Computed values

Calculations on NiIr [P4/mmm] with r2SCAN meta-GGA yield an E_coh per atom of 5.83 eV atom⁻¹. With r2SCAN meta-GGA, we obtain for the neptunium rhenium boride NpReB₄ [Cmmm, #65] an E_coh per atom of 6.69 eV atom⁻¹ and a density of states at the Fermi level of 0.29 per eV per atom. Calculations on Li₅BCH₂ [P6̄m2, #187] with r2SCAN meta-GGA yield an E_coh per atom of 3.24 eV atom⁻¹ and a density of states at the Fermi level of 0.11 per eV per atom. Calculations on the Pd-Pt-Hg-Tl compound Pd₆PtHg₂Tl [Cmmm, #65] with r2SCAN meta-GGA yield an E_coh per atom of 3.51 eV atom⁻¹ and a density of states at the Fermi level of 0.33 per eV per atom. Calculations on Hf₅N₄Se₄ [P2/m, #10] with r2SCAN+rVV10 yield an E_coh per atom of 6.69 eV atom⁻¹.